Sr4Zr3TiO12 (P-1)
functional: r2SCAN
mean on-site force constant Φii of Sr: 103 N/m
mean on-site force constant Φii of Zr: 365 N/m
mean on-site force constant Φii of Ti: 286 N/m
mean on-site force constant Φii of O: 168 N/m

Gd3Y13O24 (C2)
functional: r2SCAN
mean on-site force constant Φii of Gd: 251 N/m
mean on-site force constant Φii of Y: 244 N/m
mean on-site force constant Φii of O: 161 N/m

orthorhombic Te2SeO7 (#31)
functional: r2SCAN+rVV10
mean on-site force constant Φii of Te: 377 N/m
mean on-site force constant Φii of Se: 887 N/m
mean on-site force constant Φii of O: 233 N/m

orthorhombic bismuth manganese ruthenium oxide (Bi2MnRuO8) (#65)
functional: r2SCAN+U
mean on-site force constant Φii of Bi: 303 N/m
mean on-site force constant Φii of Mn: 208 N/m
mean on-site force constant Φii of Ru: 406 N/m
mean on-site force constant Φii of O: 153 N/m

D0a NbPt3
functional: r2SCAN
mean on-site force constant Φii of Nb: 172 N/m
mean on-site force constant Φii of Pt: 174 N/m

stannite Cu2ZnGeS4 (#121)
functional: r2SCAN
mean on-site force constant Φii of Cu: 70 N/m
mean on-site force constant Φii of Zn: 100 N/m
mean on-site force constant Φii of Ge: 229 N/m
mean on-site force constant Φii of S: 160 N/m

D03 FeCo3
functional: r2SCAN
mean on-site force constant Φii of Fe: 171 N/m
mean on-site force constant Φii of Co: 161 N/m

orthorhombic tin oxide (SnO) (#31)
functional: r2SCAN+rVV10
mean on-site force constant Φii of Sn: 184 N/m
mean on-site force constant Φii of O: 155 N/m

tetragonal silver magnesium aluminum selenide (AgMg2AlSe4) (#121)
functional: r2SCAN+rVV10
mean on-site force constant Φii of Ag: 47 N/m
mean on-site force constant Φii of Mg: 99 N/m
mean on-site force constant Φii of Al: 177 N/m
mean on-site force constant Φii of Se: 128 N/m

orthorhombic calcium lutetium oxide (CaLu2O4) (#62)
functional: r2SCAN
mean on-site force constant Φii of Ca: 107 N/m
mean on-site force constant Φii of Lu: 265 N/m
mean on-site force constant Φii of O: 163 N/m

monoclinic BaP4O11 (#14)
functional: r2SCAN
mean on-site force constant Φii of Ba: 106 N/m
mean on-site force constant Φii of P: 1037 N/m
mean on-site force constant Φii of O: 400 N/m

orthorhombic La2(CN2)NCl (#65)
functional: r2SCAN
mean on-site force constant Φii of La: 182 N/m
mean on-site force constant Φii of C: 865 N/m
mean on-site force constant Φii of N: 377 N/m
mean on-site force constant Φii of Cl: 38 N/m

tetragonal potassium barium bismuth oxide (KBa4Bi3O) (#140)
functional: r2SCAN+rVV10
mean on-site force constant Φii of K: 29 N/m
mean on-site force constant Φii of Ba: 65 N/m
mean on-site force constant Φii of Bi: 59 N/m
mean on-site force constant Φii of O: 72 N/m

MgV2O2F8 (C2/m)
functional: r2SCAN+rVV10
mean on-site force constant Φii of Mg: 179 N/m
mean on-site force constant Φii of V: 763 N/m
mean on-site force constant Φii of O: 337 N/m
mean on-site force constant Φii of F: 159 N/m

orthorhombic Pb6MoO6(BO3)2 (#63)
functional: r2SCAN+rVV10
mean on-site force constant Φii of Pb: 132 N/m
mean on-site force constant Φii of Mo: 919 N/m
mean on-site force constant Φii of B: 585 N/m
mean on-site force constant Φii of O: 237 N/m

monoclinic barium silver neptunium sulfide (Ba2Ag2NpS5) (#12)
functional: r2SCAN+rVV10
mean on-site force constant Φii of Ag: 61 N/m
mean on-site force constant Φii of Ba: 72 N/m
mean on-site force constant Φii of Np: 184 N/m
mean on-site force constant Φii of S: 98 N/m

orthorhombic Cs2MnV2O6Br2 (#35)
functional: r2SCAN+U
mean on-site force constant Φii of Cs: 24 N/m
mean on-site force constant Φii of Mn: 102 N/m
mean on-site force constant Φii of V: 799 N/m
mean on-site force constant Φii of O: 257 N/m
mean on-site force constant Φii of Br: 38 N/m

orthorhombic strontium tantalum oxide (SrTaO3) (#62)
functional: r2SCAN
mean on-site force constant Φii of Sr: 65 N/m
mean on-site force constant Φii of Ta: 461 N/m
mean on-site force constant Φii of O: 193 N/m

spinel Cu2GeO4 (#141)
functional: r2SCAN
mean on-site force constant Φii of Cu: 231 N/m
mean on-site force constant Φii of Ge: 506 N/m
mean on-site force constant Φii of O: 243 N/m

orthorhombic EuF3
functional: r2SCAN
mean on-site force constant Φii of Eu: 229 N/m
mean on-site force constant Φii of F: 100 N/m

MgGa2SiN4 (I-42m)
functional: r2SCAN
mean on-site force constant Φii of Mg: 199 N/m
mean on-site force constant Φii of Ga: 296 N/m
mean on-site force constant Φii of Si: 543 N/m
mean on-site force constant Φii of N: 338 N/m

Sr4Bi2O (I4mm)
functional: r2SCAN+rVV10
mean on-site force constant Φii of Sr: 70 N/m
mean on-site force constant Φii of Bi: 68 N/m
mean on-site force constant Φii of O: 80 N/m

monoclinic LaCuTeS (#14)
functional: r2SCAN
mean on-site force constant Φii of La: 101 N/m
mean on-site force constant Φii of Cu: 56 N/m
mean on-site force constant Φii of Te: 96 N/m
mean on-site force constant Φii of S: 107 N/m

monoclinic NdSbO4 (#14)
functional: r2SCAN
mean on-site force constant Φii of Nd: 221 N/m
mean on-site force constant Φii of Sb: 553 N/m
mean on-site force constant Φii of O: 214 N/m

tetragonal Ra3In2O5Cl2 (#139)
functional: r2SCAN
mean on-site force constant Φii of Ra: 99 N/m
mean on-site force constant Φii of In: 250 N/m
mean on-site force constant Φii of O: 125 N/m
mean on-site force constant Φii of Cl: 48 N/m

orthorhombic Ca2MgPt2 intermetallic (#71)
functional: r2SCAN
mean on-site force constant Φii of Ca: 72 N/m
mean on-site force constant Φii of Mg: 92 N/m
mean on-site force constant Φii of Pt: 93 N/m

Ti4GeSi7 (I212121)
functional: r2SCAN
mean on-site force constant Φii of Ti: 229 N/m
mean on-site force constant Φii of Ge: 148 N/m
mean on-site force constant Φii of Si: 136 N/m

ZnP (P-1)
functional: r2SCAN
mean on-site force constant Φii of Zn: 98 N/m
mean on-site force constant Φii of P: 169 N/m

Y2VO4(AsO4) (I-4m2)
functional: r2SCAN
mean on-site force constant Φii of Y: 218 N/m
mean on-site force constant Φii of V: 826 N/m
mean on-site force constant Φii of As: 799 N/m
mean on-site force constant Φii of O: 257 N/m

orthorhombic strontium calcium telluride (SrCa2Te3) (#71)
functional: r2SCAN+rVV10
mean on-site force constant Φii of Sr: 74 N/m
mean on-site force constant Φii of Ca: 58 N/m
mean on-site force constant Φii of Te: 72 N/m

hexagonal lutetium scandium oxide (LuScO3) (#185)
functional: r2SCAN
mean on-site force constant Φii of Lu: 218 N/m
mean on-site force constant Φii of Sc: 301 N/m
mean on-site force constant Φii of O: 188 N/m

BeBr2 (Ibam)
functional: r2SCAN+rVV10
mean on-site force constant Φii of Be: 120 N/m
mean on-site force constant Φii of Br: 92 N/m